First-principles data

DFT-r2SCAN gives Sn5Ba (space group Immm) a PDOS(EF) of barium 5d orbitals per eV per atom of Ba of 0.31, a PDOS(EF) of tin 5s orbitals per eV per atom of Sn of 0.065 and a PDOS(EF) of tin 5p orbitals per eV per atom of Sn of 0.34.

DFT-r2SCAN gives TaRuRh2 (space group P4/mmm) a PDOS(EF) of tantalum 5d orbitals per eV per atom of Ta of 0.32, a PDOS(EF) of ruthenium 4d orbitals per eV per atom of Ru of 1.24 and a PDOS(EF) of rhodium 4d orbitals per eV per atom of Rh of 0.53.

r2SCAN+U gives Mn2Nd2BaO7 (space group I4/mmm) a PDOS(EF) of barium 5d orbitals per eV per atom of Ba of 0.002, a PDOS(EF) of neodymium 5d orbitals per eV per atom of Nd of 0.007, a PDOS(EF) of manganese 3d orbitals per eV per atom of Mn of 0.23 and a PDOS(EF) of oxygen 2p orbitals per eV per atom of O of 0.058.

DFT-r2SCAN predicts that InAuAg4 (space group C2/m) has a PDOS(EF) of silver 4d orbitals per eV per atom of Ag of 0.046, a PDOS(EF) of gold 5d orbitals per eV per atom of Au of 0.070, a PDOS(EF) of indium 5s orbitals per eV per atom of In of 0.12 and a PDOS(EF) of indium 5p orbitals per eV per atom of In of 0.53.

DFT-r2SCAN predicts that Sc8MgS4 (space group I4/m) has a PDOS(EF) of scandium 3d orbitals per eV per atom of Sc of 0.85 and a PDOS(EF) of sulfur 3p orbitals per eV per atom of S of 0.048.

DFT-r2SCAN gives URu2Si2 (space group I4/mmm) a PDOS(EF) of uranium 6d orbitals per eV per atom of U of 0.40, a PDOS(EF) of uranium 5f orbitals per eV per atom of U of 0.78, a PDOS(EF) of ruthenium 4d orbitals per eV per atom of Ru of 0.38 and a PDOS(EF) of silicon 3p orbitals per eV per atom of Si of 0.15.

DFT-r2SCAN predicts that RuIr5Ga4 (space group P4/mmm) has a PDOS(EF) of ruthenium 4d orbitals per eV per atom of Ru of 1.19, a PDOS(EF) of iridium 5d orbitals per eV per atom of Ir of 0.50, a PDOS(EF) of gallium 4s orbitals per eV per atom of Ga of 0.033 and a PDOS(EF) of gallium 4p orbitals per eV per atom of Ga of 0.11.

DFT-r2SCAN predicts that TaTi2Zr3N6 (space group C2/m) has a PDOS(EF) of zirconium 4d orbitals per eV per atom of Zr of 0.46, a PDOS(EF) of titanium 3d orbitals per eV per atom of Ti of 0.98, a PDOS(EF) of tantalum 5d orbitals per eV per atom of Ta of 0.59 and a PDOS(EF) of nitrogen 2p orbitals per eV per atom of N of 0.12.

DFT-r2SCAN predicts that Ga2CoTi2 (space group I4_1/amd) has a PDOS(EF) of titanium 3d orbitals per eV per atom of Ti of 0.82, a PDOS(EF) of cobalt 3d orbitals per eV per atom of Co of 0.45, a PDOS(EF) of gallium 4s orbitals per eV per atom of Ga of 0.007 and a PDOS(EF) of gallium 4p orbitals per eV per atom of Ga of 0.10.

DFT-r2SCAN gives Zr4Fe (space group I4/m) a PDOS(EF) of zirconium 4d orbitals per eV per atom of Zr of 1.07 and a PDOS(EF) of iron 3d orbitals per eV per atom of Fe of 0.65.

DFT-r2SCAN predicts that TcPuB2 (space group Pnma) has a PDOS(EF) of plutonium 6d orbitals per eV per atom of Pu of 0.19, a PDOS(EF) of plutonium 5f orbitals per eV per atom of Pu of 0.90, a PDOS(EF) of technetium 4d orbitals per eV per atom of Tc of 0.45 and a PDOS(EF) of boron 2p orbitals per eV per atom of B of 0.091.

DFT-r2SCAN gives Sn3PtRh2La3 (space group P-62m) a PDOS(EF) of lanthanum 5d orbitals per eV per atom of La of 0.53, a PDOS(EF) of lanthanum 4f orbitals per eV per atom of La of 0.076, a PDOS(EF) of rhodium 4d orbitals per eV per atom of Rh of 0.46, a PDOS(EF) of platinum 5d orbitals per eV per atom of Pt of 0.15, a PDOS(EF) of tin 5s orbitals per eV per atom of Sn of 0.019 and a PDOS(EF) of tin 5p orbitals per eV per atom of Sn of 0.41.

DFT-r2SCAN gives In3Au2Ba (space group C2/m) a PDOS(EF) of barium 5d orbitals per eV per atom of Ba of 0.45, a PDOS(EF) of gold 5d orbitals per eV per atom of Au of 0.077, a PDOS(EF) of indium 5s orbitals per eV per atom of In of 0.069 and a PDOS(EF) of indium 5p orbitals per eV per atom of In of 0.39.

r2SCAN+rVV10 predicts that SnMgSb (space group Cm) has a PDOS(EF) of tin 5s orbitals per eV per atom of Sn of 0.012, a PDOS(EF) of tin 5p orbitals per eV per atom of Sn of 0.036, a PDOS(EF) of antimony 5s orbitals per eV per atom of Sb of 0.001 and a PDOS(EF) of antimony 5p orbitals per eV per atom of Sb of 0.047.

DFT-r2SCAN gives FeMo3Ta4 (space group Pmmm) a PDOS(EF) of tantalum 5d orbitals per eV per atom of Ta of 0.32, a PDOS(EF) of molybdenum 4d orbitals per eV per atom of Mo of 0.55 and a PDOS(EF) of iron 3d orbitals per eV per atom of Fe of 0.60.

DFT-r2SCAN predicts that Ru3YSi7 (space group R-3c) has a PDOS(EF) of yttrium 4d orbitals per eV per atom of Y of 0.48, a PDOS(EF) of ruthenium 4d orbitals per eV per atom of Ru of 0.55 and a PDOS(EF) of silicon 3p orbitals per eV per atom of Si of 0.30.